[DFT (r2SCAN)] alpha-Dy2S3, temp. 600 K: frequency below which heat is carried (50%) = 51 cm-1, frequency below which heat is carried (90%) = 130 cm-1
[DFT (r2SCAN)] Ag2Cu2O3 in I41/amd, #141, temp. 300 K: frequency below which heat is carried (50%) = 80 cm-1, frequency below which heat is carried (90%) = 271 cm-1
[r2SCAN+rVV10] GeTeSe in P1, #1, temp. 300 K: frequency below which heat is carried (50%) = 38 cm-1, frequency below which heat is carried (90%) = 83 cm-1
[r2SCAN+rVV10] SrGa2Te4 in Cccm, at 300 K: frequency below which heat is carried (50%) = 33 cm-1, frequency below which heat is carried (90%) = 89 cm-1
[DFT (r2SCAN)] La3AgGeS7 in P63, #173, temp. 300 K: frequency below which heat is carried (50%) = 43 cm-1, frequency below which heat is carried (90%) = 87 cm-1
[DFT (r2SCAN)] Cd2Ru(CN)6 in P-31m, #162, temp. 300 K: frequency below which heat is carried (50%) = 38 cm-1, frequency below which heat is carried (90%) = 115 cm-1
[r2SCAN+U] TiV3O8 in P1, at 600 K: frequency below which heat is carried (50%) = 85 cm-1, frequency below which heat is carried (90%) = 315 cm-1
[r2SCAN+rVV10] chalcopyrite CdSnP2 in I-42d, #122, temp. 600 K: frequency below which heat is carried (50%) = 37 cm-1, frequency below which heat is carried (90%) = 94 cm-1
[r2SCAN+rVV10] RbHoSe2 in R-3m, #166, temp. 600 K: frequency below which heat is carried (50%) = 51 cm-1, frequency below which heat is carried (90%) = 103 cm-1
[r2SCAN+U] CuNi2IrO6 in R3, at 300 K: frequency below which heat is carried (50%) = 69 cm-1, frequency below which heat is carried (90%) = 136 cm-1
[DFT (r2SCAN)] TiRhBi in F-43m, #216, temp. 600 K: frequency below which heat is carried (50%) = 56 cm-1, frequency below which heat is carried (90%) = 94 cm-1
[r2SCAN+U] Ni2FeAsO6 in R3, #146, temp. 300 K: frequency below which heat is carried (50%) = 84 cm-1, frequency below which heat is carried (90%) = 181 cm-1
[r2SCAN+rVV10] Ba3Se2S in P-3m1, at 600 K: frequency below which heat is carried (50%) = 51 cm-1, frequency below which heat is carried (90%) = 90 cm-1
[DFT (r2SCAN)] Ca2Sn3O8 in P63mc, #186, temp. 300 K: frequency below which heat is carried (50%) = 59 cm-1, frequency below which heat is carried (90%) = 161 cm-1
[DFT (r2SCAN)] Mg3V2O8 in Cmce, at 600 K: frequency below which heat is carried (50%) = 87 cm-1, frequency below which heat is carried (90%) = 228 cm-1
[DFT (r2SCAN)] Zn2SeS in P3m1, #156, temp. 600 K: frequency below which heat is carried (50%) = 42 cm-1, frequency below which heat is carried (90%) = 92 cm-1
[DFT (r2SCAN)] LaCuO3 in Ama2, #40, temp. 600 K: frequency below which heat is carried (50%) = 56 cm-1, frequency below which heat is carried (90%) = 159 cm-1
[r2SCAN+rVV10] HfZr3S8 in R-3m, at 300 K: frequency below which heat is carried (50%) = 35 cm-1, frequency below which heat is carried (90%) = 128 cm-1
[r2SCAN+rVV10] TlBaAsS4 in P21/m, #11, temp. 300 K: frequency below which heat is carried (50%) = 21 cm-1, frequency below which heat is carried (90%) = 206 cm-1
[r2SCAN+U] Ba2Fe2Ti4O13 in C2/m, at 300 K: frequency below which heat is carried (50%) = 58 cm-1, frequency below which heat is carried (90%) = 292 cm-1
[DFT (r2SCAN)] half-Heusler TmNiBi, temp. 300 K: frequency below which heat is carried (50%) = 64 cm-1, frequency below which heat is carried (90%) = 118 cm-1
[DFT (r2SCAN)] MgZrN2 in Pnma, #62, temp. 600 K: frequency below which heat is carried (50%) = 79 cm-1, frequency below which heat is carried (90%) = 181 cm-1
[DFT (r2SCAN)] ZnBeSe2 in P-4m2, #115, temp. 600 K: frequency below which heat is carried (50%) = 62 cm-1, frequency below which heat is carried (90%) = 136 cm-1
[DFT (r2SCAN)] Co4SnS8 in F-43m, #216, temp. 300 K: frequency below which heat is carried (50%) = 58 cm-1, frequency below which heat is carried (90%) = 123 cm-1
[DFT (r2SCAN)] TbTaO4 in P2/c, at 600 K: frequency below which heat is carried (50%) = 68 cm-1, frequency below which heat is carried (90%) = 371 cm-1
[r2SCAN+rVV10] AgCuCdGeSe4 in I-4, #82, temp. 300 K: frequency below which heat is carried (50%) = 25 cm-1, frequency below which heat is carried (90%) = 92 cm-1
[DFT (r2SCAN)] RbBe2PH2 in Cmcm, #63, temp. 300 K: frequency below which heat is carried (50%) = 148 cm-1, frequency below which heat is carried (90%) = 499 cm-1
[r2SCAN+rVV10] Cu2CdSiTe2Se2 in Fmm2, #42, temp. 300 K: frequency below which heat is carried (50%) = 27 cm-1, frequency below which heat is carried (90%) = 66 cm-1
[DFT (r2SCAN)] CeEr3S6 in P21/m, #11, temp. 300 K: frequency below which heat is carried (50%) = 42 cm-1, frequency below which heat is carried (90%) = 100 cm-1
[DFT (r2SCAN)] KIO4 in I41/a, at 300 K: frequency below which heat is carried (50%) = 41 cm-1, frequency below which heat is carried (90%) = 116 cm-1
[DFT (r2SCAN)] MgBe2Se3 in Cc, #9, temp. 300 K: frequency below which heat is carried (50%) = 57 cm-1, frequency below which heat is carried (90%) = 145 cm-1
[DFT (r2SCAN)] IrSe2F in C2/m, #12, temp. 300 K: frequency below which heat is carried (50%) = 55 cm-1, frequency below which heat is carried (90%) = 121 cm-1